Q: What does MACE-MPA-0 (machine-learned potential) give for the Ba-Ir-Ga compound BaIr₂Ga₅ [Immm, No. 71]?
A: The volume of the unit cell is 335.5 Å³ and the number of atoms in the cell is 16.

Task: estimate the PBE result for yttrium osmium aluminum silicide (YOs₃AlSi) [P6₃/mmc, No. 194].
Answer: volume of the unit cell 201.4 Å³ and number of atoms in the cell 12

Q: What does r²SCAN+rVV10 give for platinum vanadium oxide (PtVO₄) [I4₁md, No. 109]?
A: The volume of the unit cell (Z = 4) is 246.5 Å³ and the volume per atom is 10.27 Å³.

Task: estimate the SevenNet-0+D3(BJ) (machine-learned potential) result for hafnium titanium selenide (Hf₃TiSe₈) [P1, No. 1].
Answer: volume of the unit cell 259.2 Å³ and number of formula units Z 1

Q: What does HSE06 give for the Nb-W-Rh-Ni compound NbWRh₂Ni₄ [Cmmm, No. 65]?
A: The volume of the unit cell (16 atoms) is 201.6 Å³.

Task: estimate the PBE result for LaZn2AlAs [P4/nmm].
Answer: volume of the unit cell (10 atoms) 207.4 Å³ and volume per atom 20.74 Å³

Q: What does PBEsol give for cesium yttrium zinc selenide (CsYZnSe₃) [Cmcm, No. 63]?
A: The volume of the unit cell is 700.1 Å³ and the number of atoms in the cell is 24.

Task: estimate the EAM (force field) result for delta-Ni₂Al₃.
Answer: volume of the unit cell 78.67 Å³ and number of formula units Z 1

Task: estimate the PBEsol result for TiPdSi [Pnma].
Answer: volume of the unit cell (Z = 4) 173.4 Å³

Q: What does HSEsol give for sodium aluminum hafnium oxide (NaAlHfO₄) [I4̄, No. 82]?
A: The volume of the unit cell (Z = 2) is 224.2 Å³.

Q: What does r²SCAN+rVV10 give for Rb₂TeBr₄F₂ [C2/m, No. 12]?
A: The volume of the unit cell (18 atoms) is 520.2 Å³.

Task: estimate the PBE result for TaGe [F-43m].
Answer: volume of the unit cell 200.2 Å³ and number of atoms in the cell 8

Task: estimate the PBEsol result for La₂NAs [P3m1, No. 156].
Answer: volume of the unit cell 113.1 Å³ and number of formula units Z 1

Q: What does TM give for BaSb2O6 [P-31m]?
A: The volume of the unit cell (9 atoms) is 142.2 Å³ and the volume per atom is 15.80 Å³.

Task: estimate the PBE result for the Pt-Ga compound Pt₂Ga [Fm3̄m, No. 225].
Answer: volume of the unit cell (12 atoms) 202.7 Å³

Task: estimate the r2SCAN result for Sc2Ni2Cl [R-3m].
Answer: volume of the unit cell (hexagonal axes) 273.4 Å³ and number of formula units Z 3

Q: What does r2SCAN give for CoTi [Pm-3m]?
A: The volume of the unit cell (Z = 1) is 26.66 Å³.

Task: estimate the MACE-MPA-0 (machine-learned potential) result for lithium bismuth oxide (LiBiO₃) [R3̄c, No. 167].
Answer: volume of the unit cell (hexagonal axes, 30 atoms) 374.8 Å³

Q: What does r2SCAN give for TiNb3C2P2 [P3m1]?
A: The volume of the unit cell is 106.9 Å³ and the number of formula units Z is 1.

Q: What does PBE give for lithium indium germanide (Li₄InGe) [P6̄m2, No. 187]?
A: The volume of the unit cell is 103.6 Å³, the number of atoms in the cell is 6 and the volume per atom is 17.27 Å³.

Q: What does r²SCAN-L give for the W-Ta-Mo compound WTaMo₄ [Cmmm, No. 65]?
A: The volume of the unit cell is 194.2 Å³ and the number of atoms in the cell is 12.

Task: estimate the rVV10 result for the Au-Pd-In compound AuPd₂In [P3m1, No. 156].
Answer: volume of the unit cell (Z = 1) 73.59 Å³

Task: estimate the r²SCAN+U result for FeTaO4 [P-421m].
Answer: volume of the unit cell 133.6 Å³ and number of formula units Z 2

Task: estimate the PET-OMAD-S (machine-learned potential) result for calcium zirconium phosphide (CaZrP₂) [R3̄m, No. 166].
Answer: volume of the unit cell (hexagonal axes) 246.2 Å³ and number of atoms in the cell 12